tetragonal La2ScAu3Ge4 in P-4m2 was studied in r2SCAN meta-GGA, where its absorption of a small sphere in water (400 to 700 nm) equals 13 μm²/μm³ and its absorption of a small sphere in water (700 to 1350 nm) equals 5.6 μm²/μm³.

the interface of Ga0.6875Al0.3125N with Ga0.875In0.125N, pseudomorphic on Mg0.0625Zn0.9375O(0001) was studied in HSE06+SOC (remark: this method failed a lab check: barrier for holes), where its hole barrier from the first layer into the second equals -0.244 eV.

Within r2SCAN meta-GGA, orthorhombic ScPtGaGe in Amm2 is found to have a reflectance (450 nm) of 51 %, a reflectance (550 nm) of 53 %, a reflectance (633 nm) of 55 % and a reflectance (650 nm) of 56 %.

orthorhombic As3P in Pmm2 was studied in r2SCAN meta-GGA, where its states at the Fermi level equals 0.063 per eV per atom.

Within r²SCAN+rVV10, triclinic LiTl2CmCl6 in P-1 is found to have a nearest neighbours (Li–Cl) of 2.50 Å, a nearest neighbours (Cm–Cl) of 2.68 Å and a nearest neighbours (Tl–Cl) of 3.18 Å.

Within r²SCAN+rVV10, Si0.13B0.78H0.09 glass (ρ = 1.985 g/cm³) (remark: a learned potential made the glass) is found to have a Cahill-Pohl minimum thermal conductivity at 300 K of 1.7 W/(m K), a Cahill-Pohl minimum thermal conductivity at high temperature of 2.6 W/(m K), a longitudinal speed of sound of 9.76 km/s and a transverse speed of sound of 6.18 km/s.

Within r2SCAN meta-GGA, tetragonal SrAg2Sn2 in I4/mmm is found to have a states at the Fermi level per eV per atom of its element (Sr 4d) of 0.28, a states at the Fermi level per eV per atom of its element (Ag 4d) of 0.066, a states at the Fermi level per eV per atom of its element (Sn 5s) of 0.043 and a states at the Fermi level per eV per atom of its element (Sn 5p) of 0.46.

KLaSiSe4 in P21 was studied in r²SCAN+rVV10 and r²SCAN, where its electron Frohlich coupling equals 3.04, its electron polaron binding equals 64 meV, its electron polaron mass equals 2.5 m_e, its hole Frohlich coupling equals 2.66, its hole polaron binding equals 58 meV and its mean longitudinal polar phonon equals 20 meV.

TaPt6Zn in P4/mmm was studied in r2SCAN meta-GGA, where its states at the Fermi level equals 0.49 per eV per atom.

hexagonal (NH4)2MnF6 in P6_3mc was studied in r²SCAN+U+rVV10, where its net magnetic moment equals 0.18 μB/atom.

orthorhombic LiMg3AlTe5 in C222 was studied in r2SCAN meta-GGA, where its volume equals 32.3 Å³/atom.

Within HSE06 with r²SCAN's spin-orbit shift, PtTeS on GaS is found to have a calculated lower sheet's gap of 3.297 eV and a calculated upper sheet's gap of 1.230 eV.

Within r²SCAN+rVV10, Fm-3m KF(100) on R-3c LaAlO3(01-12) is found to have a shortest distance across of 2.54 Å.

Within r2SCAN meta-GGA, orthorhombic Ba2RhAu in Amm2 is found to have a states at the Fermi level of 0.22 per eV per atom.

trigonal CaPtTeO6 in P312 was studied in r2SCAN meta-GGA (remark: signs depend on the cell's orientation), where its second-harmonic coefficient (d22) equals 2.07 pm/V.

Within DFT-LDA, cubic Pb3MgO in Pm-3m is found to have a formation energy of -0.37 eV/atom.

SrCaGe2N4 in I-4 was studied in r2SCAN meta-GGA, where its nearest neighbours (Ge–N) equals 1.87 Å, its nearest neighbours (Ca–N) equals 2.46 Å and its nearest neighbours (Sr–N) equals 2.55 Å.

Within r2SCAN meta-GGA, a random substitutional alloy of Ca0.108Ba0.892O in Fm-3m is found to have a formation energy of -2.77 eV/atom.

LaAuSe in P4/nmm was studied in r²SCAN+rVV10, where its bulk modulus equals 77 GPa.

In the lab, MoSe2 (phase not stated) shows a hole mass of 0.67 m_e (monolayer, spin-resolved, lighter of two spin-split valence bands). Within r²SCAN+rVV10, hexagonal MoSe2 in P-6m2 is found to have an electron density of states mass of 2.2 m_e, an effective density of conduction states at 300 K of 8e+19 per cm³, a distance to the next conduction band of 0.10 eV, a hole mass of 1.2 m_e, a hole density of states mass of 1.1 m_e and an effective density of valence states at 300 K of 2.9e+19 per cm³.

Within r2SCAN meta-GGA, orthorhombic YAg7Zn5 in Imm2 is found to have a colour CIELAB (L*) of 89, a colour CIELAB (a*) of -1, a colour CIELAB (b*) of 9 and a colour CIELAB (C*) of 9.

Within r²SCAN+U, trigonal Pb3Mn5V2O16 in P-3m1 is found to have a field gradient Vzz (V) of 0.31 ×10²¹ V/m², a field gradient's asymmetry (V) of 0.00, a quadrupole coupling size (V) of 0.394 MHz and a highest NQR line (V) of 0.084 MHz.

monoclinic C5H3N3OS in C2/c was studied in r²SCAN+rVV10, where its field gradient Vzz (O) equals -14.5 ×10²¹ V/m², its field gradient's asymmetry (O) equals 0.10, its quadrupole coupling size (O) equals 8.95 MHz, its highest NQR line (O) equals 2.68 MHz, its field gradient Vzz (S) equals 16.0 ×10²¹ V/m² and its field gradient's asymmetry (S) equals 0.41.

orthorhombic SrNp2N4 in Cmcm was studied in r2SCAN meta-GGA, where its net magnetic moment equals 0.00 μB/atom.